First-principles data

Ni2IBr3 in P-3m1 / DFT-HSE06 / calculated band gap 2.7 eV
Ga2Ni2Se5 in P-3m1, No. 164 / HSEsol / calculated band gap 0.0 eV
In2PtCe in Cmcm, No. 63 / MS0 / calculated band gap 0.0 eV
AlMgSiAs3 in C2221, No. 20 / DFT-r2SCAN / calculated band gap 1.6 eV